{"formula": "Ni8Au", "sg": "I4/mmm, No. 139", "xc": "DFT (r2SCAN)", "volume [Å³ per atom]": 11}
{"formula": "Ba2SrCaS4", "sg": "P2/m", "xc": "hybrid DFT (HSE06)", "volume [Å³ per atom]": 29}
{"formula": "ScCrN2", "sg": "R-3m, No. 166", "xc": "DFT (r2SCAN)", "volume [Å³ per atom]": 10}
{"formula": "LiB", "sg": "P63/mmc, No. 194", "xc": "PBEsol+SOC", "volume [Å³ per atom]": 11}
{"formula": "Zr2Cu2Ga3", "sg": "Cmcm", "xc": "DFT (r2SCAN)", "volume [Å³ per atom]": 16}
{"formula": "Ta48Ge15Sb", "sg": "P1, No. 1", "xc": "DFT (r2SCAN)", "volume [Å³ per atom]": 17}
{"formula": "ZrPtGa", "sg": "P63/mmc, No. 194", "case": "uniaxial strain ∥ [11-20]: +0.75%", "xc": "DFT (PBEsol)", "volume [Å³ per atom]": 17}
{"formula": "CaRhSbO6", "sg": "P-31c, No. 163", "xc": "DFT (r2SCAN)", "volume [Å³ per atom]": 13}